CaPt2Zn2 (space group I4/mmm, #139); r²SCAN; states at the Fermi level per eV per atom of its element (Ca 3d) 0.21; states at the Fermi level per eV per atom of its element (Pt 5d) 0.17; states at the Fermi level per eV per atom of its element (Zn 3d) 0.009
Ti4ZnIn3 (space group P4/mmm, #123); r²SCAN; states at the Fermi level per eV per atom of its element (Ti 3d) 0.80; states at the Fermi level per eV per atom of its element (Zn 3d) 0.012; states at the Fermi level per eV per atom of its element (In 5s) 0.008; states at the Fermi level per eV per atom of its element (In 5p) 0.098
VWFe (space group P4/nmm, #129); r²SCAN; states at the Fermi level per eV per atom of its element (V 3d) 0.41; states at the Fermi level per eV per atom of its element (W 5d) 0.27; states at the Fermi level per eV per atom of its element (Fe 3d) 0.29
AgInBr5 (space group C2/c); r2SCAN+rVV10; states at the Fermi level per eV per atom of its element (Ag 4d) 0.22; states at the Fermi level per eV per atom of its element (In 5s) 0.001; states at the Fermi level per eV per atom of its element (In 5p) 0.003; states at the Fermi level per eV per atom of its element (Br 4p) 0.14
V12GaSn3 (space group Pmmm); r²SCAN; states at the Fermi level per eV per atom of its element (V 3d) 0.74; states at the Fermi level per eV per atom of its element (Ga 4s) 0.014; states at the Fermi level per eV per atom of its element (Ga 4p) 0.20; states at the Fermi level per eV per atom of its element (Sn 5s) 0.013; states at the Fermi level per eV per atom of its element (Sn 5p) 0.13
Mn2RhPd9 (space group P4/mmm, #123); r²SCAN; states at the Fermi level per eV per atom of its element (Mn 3d) 0.12; states at the Fermi level per eV per atom of its element (Rh 4d) 1.42; states at the Fermi level per eV per atom of its element (Pd 4d) 0.77
MnPd3Zn (space group Cmcm); r²SCAN; states at the Fermi level per eV per atom of its element (Mn 3d) 0.16; states at the Fermi level per eV per atom of its element (Pd 4d) 0.16; states at the Fermi level per eV per atom of its element (Zn 3d) 0.006
La4TcCl5 (space group C2/m, #12); r2SCAN+rVV10; states at the Fermi level per eV per atom of its element (La 5d) 0.51; states at the Fermi level per eV per atom of its element (La 4f) 0.057; states at the Fermi level per eV per atom of its element (Tc 4d) 0.51; states at the Fermi level per eV per atom of its element (Cl 3p) 0.015
Rh4CuAl3 (space group R-3m, #166); r²SCAN; states at the Fermi level per eV per atom of its element (Rh 4d) 0.47; states at the Fermi level per eV per atom of its element (Cu 3d) 0.31; states at the Fermi level per eV per atom of its element (Al 3p) 0.11
V6O11F (space group C2, #5); r2SCAN+U; states at the Fermi level per eV per atom of its element (V 3d) 0.55; states at the Fermi level per eV per atom of its element (O 2p) 0.036; states at the Fermi level per eV per atom of its element (F 2p) 0.009
AuGe5Se4 (space group I4/mmm, #139); r²SCAN; states at the Fermi level per eV per atom of its element (Au 5d) 0.075; states at the Fermi level per eV per atom of its element (Ge 4s) 0.033; states at the Fermi level per eV per atom of its element (Ge 4p) 0.25; states at the Fermi level per eV per atom of its element (Se 4p) 0.078
SrAu4Sb (space group F-43m, #216); r²SCAN; states at the Fermi level per eV per atom of its element (Sr 4d) 0.19; states at the Fermi level per eV per atom of its element (Au 5d) 0.067; states at the Fermi level per eV per atom of its element (Sb 5s) 0.087; states at the Fermi level per eV per atom of its element (Sb 5p) 0.76